auricupride (AuCu3) | AM05 | unit cell volume (Z = 1): 51.12 Å³
tetragonal ThLuSb2Te2 (space group P4mm, tetragonal) | r2SCAN+rVV10 | unit cell volume: 170.5 Å³ | number of atoms in the cell: 6
Ba7Bi8GeCl40 (space group P2) | HSEsol | volume of the conventional unit cell: 1939 Å³ | number of atoms in the cell: 56
tetragonal Cu3Ti (space group P4/mmm, tetragonal) | DFT (r2SCAN) (remark: doubtful) | conventional cell volume (4 atoms): 52.37 Å³ | volume per atom: 13.09 Å³